Calculated properties

Calculations on the (10$\bar{1}$0) Ba$_6$Y$_2$Ti$_4$O$_{17}$ surface (P6$_3$/mmc, hexagonal) (terminated by 2 O (out of Ba$_4$Ti$_4$O$_6$), with 2 O, Ba$_4$Ti$_4$O$_4$ (out of Ba$_4$Ti$_4$O$_6$) and 8 O beneath) with r2SCAN yield a vertical relaxation of surface oxygen (negative towards the centre of the slab) of -0.47 Å. Calculations on the (10$\bar{1}$4) CaAuAl$_4$Ge$_2$ surface (R$\bar{3}$m, rhombohedral) (Al-terminated, with Al and Ge beneath) with r2SCAN yield a vertical relaxation of surface aluminum (negative towards the centre of the slab) of -0.25 Å.